{"formula": "CsInTe", "sg": "#156", "xc": "r2SCAN", "hole mass (harmonic mean over directions) [m_e]": 0.684, "highest zone-centre vibration of the computed cell [cm⁻¹]": 127.8}
{"formula": "Li3AmS3", "sg": "#148", "xc": "r2SCAN", "resistivity times mean free path along worst axis [×10⁻¹⁶ Ω m²]": 199, "spin polarisation of current [%]": 100}
{"formula": "NbSeCl3", "sg": "P2/c", "xc": "r²SCAN + spin-orbit coupling", "remark": "The undoped crystal's own electrons and holes change the coefficient by 10 μV/K or more up to 10¹⁹ per cm³ at 900 K, and the second set's often at heavier doping and lower temperature too. Those values hang on the gap, and on giving electrons and holes the same relaxation time. r2SCAN usually makes a gap too narrow. HSE06 gives these bands a gap of 1.81 eV", "undoped conductivity over relaxation time (best conducting, 600 K) [×10¹⁸ per Ω m s]": 0.00047, "undoped conductivity over relaxation time (best conducting, 900 K) [×10¹⁸ per Ω m s]": 0.020, "undoped conductivity over relaxation time (second, 600 K) [×10¹⁸ per Ω m s]": 0.00019, "undoped conductivity over relaxation time (second, 900 K) [×10¹⁸ per Ω m s]": 0.0077, "undoped conductivity over relaxation time (third, 600 K) [×10¹⁸ per Ω m s]": 0.00012, "undoped conductivity over relaxation time (third, 900 K) [×10¹⁸ per Ω m s]": 0.0047}
{"formula": "Cu5Au6As", "sg": "Immm", "xc": "r2SCAN", "permittivity at 633 nm (ε1)": -12, "permittivity at 633 nm (ε2)": 16}